DFT results

At the GW (G0W0 from PBE) level, rock-salt LiCl in Fm-3m (at 2.5 GPa) shows a computed band gap of 9.36 eV. Experimentally, LiCl (Fm-3m) at ambient pressure has a band gap of 9.5 eV (approximate, exciton absorption not clearly separated, optical absorption).